[r2SCAN] Zr₂GaAl₃ (space group P6₃/mmc): unit cell volume = 208.7 Å³, number of formula units Z = 2
[PBEsol] AgCd₂InSe₄ (space group Cm): cell volume (Z = 2) = 444.4 Å³, volume per atom = 27.78 Å³
[r2SCAN] HfCoSi (space group Pnma): volume of the conventional unit cell = 170.0 Å³, number of atoms in the cell = 12, volume per atom = 14.17 Å³
[HSE06] Gd₆As₂P₃Te (space group C2/m): unit cell volume = 605.2 Å³, number of formula units Z = 2, volume per atom = 25.22 Å³
[PBEsol] Bi2Se3 (space group R-3c): unit-cell volume (hexagonal axes) = 923.1 Å³, number of atoms in the cell = 30
[HSE06] V5CoSi2 (space group P-4m2): volume of the conventional unit cell = 96.77 Å³, number of formula units Z = 1
[PBEsol] NiCuAl₂ (space group P4/mmm): unit cell volume (Z = 1) = 49.09 Å³
[PBE] alpha-Hf: conventional cell volume (2 atoms) = 44.87 Å³
[MACE-MPA-0 (machine-learned potential)] LuCuO₂ (space group R-3m): unit-cell volume (hexagonal axes, 12 atoms) = 176.1 Å³
[PBEsol] Ca₂CuO₃ (space group Immm): unit cell volume (12 atoms) = 147.3 Å³, volume per atom = 12.27 Å³
[r2SCAN] AcH₂ (space group Fm-3m): cell volume (12 atoms) = 207.4 Å³
[MACE-MPA-0 (machine-learned potential)] Pt₃CdO₆ (space group Cmmm): cell volume V = 243.8 Å³, number of formula units Z = 2
[r2SCAN+U+rVV10] Cs3KMn2Br8 (space group P-3m1): unit cell volume = 545.3 Å³, number of formula units Z = 1
[r2SCAN] TiWAl₁₀ (space group P312) (remark: doubtful): unit cell volume = 186.1 Å³, number of atoms in the cell = 12, volume per atom = 15.51 Å³
[r2SCAN] Cd₂HgCu₂S₅ (space group R3m): volume of the unit cell (hexagonal axes, Z = 3) = 656.6 Å³
[PBE] Li2TaNbO6 (space group R3): cell volume V (hexagonal axes) = 325.2 Å³, number of atoms in the cell = 30, volume per atom = 10.84 Å³
[MACE-MPA-0 (machine-learned potential)] Mn₂CoSn (space group F-43m): unit cell volume (16 atoms) = 220.9 Å³, volume per atom = 13.81 Å³
[PET-OMAD-S (machine-learned potential)] CaSrAgGa (space group F-43m): unit cell volume (Z = 4) = 418.9 Å³
[SCAN] B2 ScPt (space group Pm-3m): unit-cell volume (Z = 1) = 34.70 Å³
[r2SCANh] BaZnAs₂ (space group Imm2): cell volume V (16 atoms) = 404.2 Å³
[MACE-MPA-0 (machine-learned potential)] Mg₇Mn (space group Fm-3m) (remark: not the ground state): volume of the conventional unit cell = 686.8 Å³, number of atoms in the cell = 32, volume per atom = 21.46 Å³
[r2SCAN] LaY2Cu (space group P4mm): unit cell volume (Z = 1) = 114.9 Å³
[PBEsol] AgCu₄NiSn₂ (space group R3m): volume of the unit cell (hexagonal axes, Z = 3) = 345.2 Å³, volume per atom = 14.38 Å³
[BLYP] MgAl2HfO6 (space group R3): volume of the conventional unit cell (hexagonal axes) = 306.4 Å³, number of formula units Z = 3
[r2SCAN+rVV10] BiAu3I6 (space group R3): unit cell volume (hexagonal axes, Z = 3) = 1107 Å³
[r2SCAN] VMo₂P₃ (space group R32): unit cell volume (hexagonal axes, 18 atoms) = 253.3 Å³
[r2SCAN+rVV10] C₃₀H₂₄N₆ (space group P-1): cell volume V = 616.2 Å³, number of formula units Z = 1, volume per atom = 10.27 Å³
[HSE06] Ta₂HfW₃ (space group Cmmm): cell volume V = 207.2 Å³, number of atoms in the cell = 12, volume per atom = 17.26 Å³
[r2SCAN] HfTe (space group P-6m2): conventional cell volume = 46.90 Å³, number of atoms in the cell = 2, volume per atom = 23.45 Å³
[PET-OMAD-S (machine-learned potential)] hexagonal-diamond Ge (space group P63/mmc): volume of the unit cell (4 atoms) = 91.07 Å³, volume per atom = 22.77 Å³
[PBEsol] Mg2FeTaN4 (space group P2/m) (remark: not the ground state): cell volume = 76.36 Å³, number of formula units Z = 1
[vdW-DF2] InSb3SeTe5 (space group R3m): volume of the conventional unit cell (hexagonal axes, 30 atoms) = 1092 Å³